Simulation summary

## monoclinic Sr2P3 (P21/c)
r2SCAN+rVV10 results
elastic tensor component C11: 88.2 GPa
elastic tensor component C12: 38.4 GPa
elastic tensor component C13: 22.4 GPa
elastic tensor component C22: 90.8 GPa
elastic tensor component C23: 24.0 GPa
elastic tensor component C33: 79.1 GPa

## lithiated spinel lithium manganese dioxide
r2SCAN+U results
elastic tensor component C11: 319 GPa
elastic tensor component C12: 45.4 GPa
elastic tensor component C13: 73.1 GPa
elastic tensor component C33: 111 GPa
elastic tensor component C44: 75.8 GPa
elastic tensor component C66: 59.6 GPa